Simulation summary

r2SCAN+rVV10 shifted to the HSE06 gap run on C10H13BiCl2O2 in P-1 finished: direct absorption edge (α = 1 μm⁻¹) = 4.53 eV, calculated E_onset − E_g = 0.16 eV, direct absorption edge (α = 10 μm⁻¹) = 4.77 eV, coefficient of direct absorption for 589 nm light = 0.00 per μm, η_max of an ideal 0.5 μm thick solar cell (direct transitions only) = 0.0 %
DFT (r2SCAN) run on intermetallic Mo2Ga3Al4 in C2/m, monoclinic finished: unscreened free-electron (Drude) plasma energy = 3.00 eV, lowest bare plasma energy over all polarisations = 2.83 eV, energy of the lowest plasmon mode = 17.67 eV, solar absorptance at zero transmittance = 50 %, fraction of daylight transmitted by a 10-nm-thick film = 20 %, spectral extent of optical hyperbolicity = 0.00 eV
DFT (r2SCAN) run on molybdenum cobalt phosphide (MoCoP2) in Pnma, orthorhombic finished: average Bader volume per Mo atom = 12.7 Å^3, average Bader volume per Co atom = 9.8 Å^3, average Bader volume per P atom = 14.1 Å^3
hybrid DFT (HSE06) run on SrErAuTe3 in Cmcm (remark: 4f levels left out) finished: calculated band-gap energy = 1.23 eV
hybrid DFT (HSE06) run on silver vanadium oxide (AgV3O8) in C2/m, monoclinic finished: calculated smallest direct band-gap energy E_g,dir = 1.30 eV, calculated band gap in the presence of spin-orbit coupling = 1.22 eV
SG4 run on Y2Cu2Ga in Cmmm finished: average DOS within approximately ±0.2 eV of the Fermi level = 0.691 states/eV per atom
hybrid DFT (HSE06) run on potassium tantalum niobium oxide (K2TaNbO6) in Cm, monoclinic finished: calculated direct band gap = 3.766 eV
r2SCAN+rVV10 shifted to the HSE06 gap run on thallium lead telluride (Tl2Pb2Te3) in C2/m, monoclinic finished: principal refractive index at 589 nm (axis inclined 24° to c) = 4.77, principal refractive index at 589 nm (23° from a) = 6.25, refractive index n_b at 589 nm = 6.44